{"formula": "plutonium americium oxide (PuAmO3)", "sg": "Pnma, no. 62", "xc": "r²SCAN", "sizes of spin moments (with spin-orbit coupling, Pu) [μB]": 3.76, "sizes of spin moments (with spin-orbit coupling, Am) [μB]": 5.63, "net spin moment (with spin-orbit coupling) [μB per formula unit]": 10.69}
{"formula": "SrMn3O6", "sg": "Cc", "xc": "r2SCAN+U", "electron density of states mass [m_e]": 5.9, "effective density of conduction states at 300 K [per cm³]": 3.6e+20, "distance to the next conduction band of its spin [eV]": 0.00, "distance to the conduction bottom of the other spin [eV]": 1.17, "hole mass [m_e]": 8.5, "hole density of states mass [m_e]": 9.1}
{"formula": "ErAs(100) [Fm-3m]/CdSe(100) [F-43m] stack, fit 2", "xc": "r2SCAN+rVV10", "remark": "this method failed a lab check: work of separation", "work of separation [J/m²]": 0.619}
{"formula": "K2HgO2", "sg": "I4/mmm", "case": "(001) surface", "xc": "r²SCAN", "surface energy [J/m²]": 0.28}
{"formula": "Ag2 Hg1 S1 Sn1 Te3", "sg": "Cm, no. 8", "case": "(11-1) slab", "xc": "r2SCAN+rVV10", "surface energy [J/m²]": 0.40}
{"formula": "sodium beryllium oxide (Na2BeO2)", "sg": "P21/c, no. 14", "xc": "r2SCAN + spin-orbit coupling", "valence spin splitting [meV]": 0.00, "valence spin splitting coefficient α [eV Å]": 0.00, "conduction spin splitting [meV]": 0.00, "conduction spin splitting coefficient α [eV Å]": 0.00}
{"formula": "Pt-Zn compound Pt2Zn3", "sg": "Fdd2, no. 43", "xc": "r²SCAN", "wavelength (dip in reflectance) [nm]": 480, "reflectance (dip in reflectance) [%]": 44}
{"formula": "Hf1 S2 Se8 Sn4", "sg": "P3m1, no. 156", "xc": "PET-OMat-S+D3(BJ) (machine-learned potential)", "shear modulus (Hill average) [GPa]": 19.01, "Young's modulus (Hill average) [GPa]": 47.91, "elastic constant C11 [GPa]": 109.2, "elastic constant C12 [GPa]": 34.54, "elastic constant C13 [GPa]": 14.14, "elastic constant C33 [GPa]": 28.01}
{"formula": "Mg-Ti-Co compound MgTi3Co4", "sg": "R-3m, no. 166", "xc": "LDA (VWN)", "net magnetic moment [μB per atom]": 0.15}
{"formula": "cesium rubidium indium arsenide (CsRb2InAs2)", "sg": "Ibam, no. 72", "xc": "r2SCAN+rVV10", "calculated least direct gap [eV]": 0.67}
{"formula": "B1 O5 Sr3", "sg": "I4/mcm, no. 140", "xc": "r²SCAN", "colour CIELAB (L*)": 22, "colour CIELAB (a*)": 0.00, "colour CIELAB (b*)": -8, "colour CIELAB (C*)": 8}
{"formula": "tungsten gallium carbide (W4Ga2C3)", "sg": "P-6m2, no. 187", "xc": "r²SCAN", "net magnetic moment [μB per atom]": 0.00}
{"formula": "Ir1 Se1 Si1", "sg": "P21/c, no. 14", "xc": "r²SCAN", "mean electron effective mass [electron masses]": 0.50}
{"formula": "B1 Cu1 S4 Sr1", "sg": "I-4, no. 82", "xc": "r²SCAN", "bulk modulus [GPa]": 53}
{"formula": "B2 CoGa", "sg": "Pm-3m, no. 221", "xc": "the RPA on formation and cohesion (on r2SCAN's orbitals)", "remark": "from ferromagnetic hcp Co", "formation energy by the RPA [eV per atom]": -0.262, "experiment": "formation enthalpy -71 kJ/mol, or -0.37 eV/atom (B2)"}
{"formula": "O14 S2 Sm2 Te2 Zn1", "sg": "P-1, no. 2", "xc": "r²SCAN", "electrons per atom (filled shells, Sm 5d)": 1.1, "band centre from the valence band top (filled shells, Sm 5d) [eV]": -3.47, "electrons per atom (filled shells, Zn 3d)": 9.9, "band centre from the valence band top (filled shells, Zn 3d) [eV]": -3.92, "electrons per atom (filled shells, Te 5s)": 1.3, "band centre from the valence band top (filled shells, Te 5s) [eV]": -7.74}
{"formula": "Rb4 Si1 Te4", "sg": "P42/nmc, no. 137", "xc": "r2SCAN+rVV10", "formation energy [eV per atom]": -0.98}
{"formula": "lead tin mercury sulfide (Pb2SnHgS4)", "sg": "P2/m, no. 10", "case": "using the Pb2SnHgSe4 cell parameters", "xc": "r²SCAN", "density of states within about 0.2 eV of the Fermi level [states/eV per atom]": 0.077}
{"formula": "Zr3.75La1.25Si4", "sg": "P41212, no. 92", "case": "randomly mixed alloy", "xc": "r²SCAN", "mixing energy [meV/atom]": 147.7, "interaction parameter [eV per shared site]": 1.418, "net spin moment [μB/atom]": 0.00, "density [g/cm³]": 5.65, "volume above Vegard's law [%]": -0.9}
{"formula": "Zr4FeCo", "sg": "I422", "xc": "r²SCAN", "ratio of the second-greatest to the greatest of the three principal plasma energies": 0.82, "share of sunlight that a flat surface absorbs [%]": 37, "transmittance of daylight through a film 10 nm thick [%]": 18, "plasmonic quality −ε1/ε2 at 633 nm": 0.18, "reflectance at 633 nm [%]": 62, "contrast of the reflectance between polarisations at 633 nm [points]": 3}
{"formula": "Ti-Hf-Al compound Ti6HfAl", "sg": "P-6m2, no. 187", "case": "under biaxial strain of +1% in the (0001) plane, other dimensions fixed", "xc": "HSE06", "density of states within about 0.2 eV of the Fermi level [states/eV per atom]": 0.583, "energy relative to the unstrained cell [meV/atom]": 3.159, "mean in-plane stress, positive in tension [GPa]": 2.791}
{"formula": "francium lithium bromide (Fr2LiBr3)", "sg": "Cmcm, no. 63", "xc": "r2SCAN+rVV10", "energy above hull [meV/atom]": 10, "density [g/cm³]": 5.19, "formation energy with spin-orbit coupling [eV/atom]": -1.897}
{"formula": "beta-ReCl4", "sg": "P2/c", "case": "(010) surface, ending in 2 Cl over 2 Cl, from the bulk band edges", "xc": "r2SCAN+rVV10", "surface ionization energy [eV]": 6.83}
{"formula": "V-Mn-Ni-Pt compound VMnNiPt", "sg": "Pmmm, no. 47", "xc": "r2SCAN + spin-orbit coupling", "magnetic anisotropy constant [MJ/m³]": 2.38, "magnetic anisotropy energy [meV per magnetic atom]": 0.39, "magnetic anisotropy field [T]": 15, "magnetic hardness parameter": 4.32, "bound on the energy product [kJ/m³]": 32, "spin magnetisation [T]": 0.40}
{"formula": "Ca1 Cu2 Ge1 S4", "sg": "I-42m, no. 121", "xc": "HSE06", "calculated band gap [eV]": 2.52}
{"formula": "Y-In-Al compound YIn2Al", "sg": "P4/mmm, no. 123", "xc": "r²SCAN", "permittivity at 633 nm (ε1)": -10, "permittivity at 633 nm (ε2)": 37}
{"formula": "HfNiC", "sg": "P-62m", "xc": "r²SCAN", "field gradient Vzz (Hf) [×10²¹ V/m²]": 4.71, "field gradient's asymmetry (Hf)": 0.02, "quadrupole coupling size (Hf) [MHz]": 384, "highest NQR line (Hf) [MHz]": 82.3, "field gradient Vzz (Ni) [×10²¹ V/m²]": 2.27, "field gradient's asymmetry (Ni)": 1}
{"formula": "C8H20BiCuI5N", "sg": "P-1, no. 2", "xc": "r2SCAN+rVV10", "electrons per atom (filled shells, Bi 6p)": 2.0, "band centre from the valence band top (filled shells, Bi 6p) [eV]": -3.66, "electrons per atom (filled shells, Cu 3d)": 9.9, "band centre from the valence band top (filled shells, Cu 3d) [eV]": -1.01, "electrons per atom (filled shells, C 2p)": 3.0, "band centre from the valence band top (filled shells, C 2p) [eV]": -5.83}
{"formula": "Al2 Se2 Te1", "sg": "I41md, no. 109", "xc": "r2SCAN+rVV10", "calculated band gap [eV]": 2.89}
{"formula": "Sc-Ti-Ni compound Sc2TiNi3", "sg": "Immm, no. 71", "xc": "r²SCAN", "elastic constant (C11) [GPa]": 165, "elastic constant (C12) [GPa]": 96.1, "elastic constant (C13) [GPa]": 90.8, "elastic constant (C22) [GPa]": 175, "elastic constant (C23) [GPa]": 113, "elastic constant (C33) [GPa]": 173}
{"formula": "Cl1 Te1 Tl3", "sg": "C2/m, no. 12", "xc": "LDA", "volume [Å³ per atom]": 32.1}
{"formula": "W-Pt compound WPt3", "sg": "P4/mmm, no. 123", "xc": "PBEsol", "elastic constant C13 [GPa]": 231.6, "elastic constant C33 [GPa]": 432.4, "elastic constant C44 [GPa]": 117.9, "Poisson's ratio (Hill average)": 0.328, "longitudinal speed of sound in a polycrystal [km/s]": 4.621, "transverse speed of sound in a polycrystal [km/s]": 2.340}